crystal	space group	functional	result
Ni3Ag3Ga2	Pmmm	DFT-PBEsol	conventional cell volume 108.3 Å³; number of atoms in the cell 8
rock-salt CV	Fm-3m, no. 225	SevenNet-0 (machine-learned potential)	volume of the conventional unit cell (8 atoms) 71.73 Å³
Ca6Pb2NCl	Fm-3m	r2SCAN+rVV10	volume of the unit cell 1040 Å³; number of formula units Z 4
D019 Fe3Ge	P63/mmc	DFT-r2SCAN	unit cell volume 97.84 Å³; number of formula units Z 2
CdSe2Zn	P3m1, no. 156	Stillinger-Weber (force field)	volume of the conventional unit cell 100.3 Å³; number of formula units Z 1
C2CaRu2	I4/mmm, no. 139	r2SCAN+SOC	unit cell volume 142.4 Å³; number of atoms in the cell 10; volume per atom 14.24 Å³
Al3MoO12W2	C2/m, no. 12	DFT-r2SCAN	unit cell volume (36 atoms) 359.7 Å³
HgPbSe6Sn4	P2/m, no. 10	DFT-r2SCAN	conventional cell volume 324.2 Å³; number of atoms in the cell 12
AuEuPt	Pnma, no. 62	DFT-PBE	conventional cell volume (12 atoms) 266.5 Å³
Ni7Si16V	Fm-3m, no. 225	DFT-r2SCAN	volume of the conventional unit cell (96 atoms) 1273 Å³
CoB	Pnma	SevenNet-0 (machine-learned potential)	unit cell volume 61.88 Å³; number of atoms in the cell 8
GaLaNi	C2/m, no. 12	DFT-PBEsol	volume of the unit cell (Z = 4) 234.4 Å³
Ac3Mg2O9Ta	P-3m1, no. 164	DFT-r2SCAN	unit cell volume 195.9 Å³; number of atoms in the cell 15
AuClFrI2	I4/mmm, no. 139	DFT-r2SCAN	unit cell volume 793.3 Å³; number of formula units Z 4
thortveitite (Sc2Si2O7)	C2/m	CHGNet 0.3.0+D3(BJ) (machine-learned potential)	unit cell volume (Z = 2) 254.6 Å³; volume per atom 11.57 Å³
Ag4BrCl3	Pm-3m	r2SCAN+rVV10	unit cell volume 172.2 Å³; number of atoms in the cell 8